tetragonal SrGaAlTe$_4$ (No. 125), at a temperature of 600 K / r2SCAN+rVV10 / force from third-order IFCs as % of that from second-order IFCs at classical thermal displacements 27 / 100 × τ$_{4ph}$⁻¹/τ$_{total}$⁻¹ for heat-carrying modes 14 / tunnelling contribution as a percentage of thermal conductivity 11
monoclinic Na$_2$MgMnF$_6$ (No. 14) / r2SCAN+U / sodium electric field gradient (V$_{zz}$) -0.69 ×10²¹ V/m² / η$_Q$(Na) 0.54 / magnitude of C$_Q$(Na) 1.72 MHz / highest NQR transition frequency for Na 0.903 MHz / magnesium electric field gradient (V$_{zz}$) 0.20 ×10²¹ V/m² / η$_Q$(Mg) 0.50
tetragonal Ba$_2$ZnF$_6$ (No. 139), (116)-oriented surface, terminated by F over half a layer of F and Ba / DFT (r2SCAN) / F surface-atom displacement along the outward normal, referenced to the slab center -0.32 Å
orthorhombic Sr$_2$Au$_3$Al (No. 69) / DFT (r2SCAN) / 5d orbital population per Au atom (occupied states) 9.8 / occupied Au 5d band centre relative to E$_F$ -4.71 eV / 3p orbital population per Al atom (occupied states) 2.6 / occupied Al 3p band centre relative to E$_F$ -2.47 eV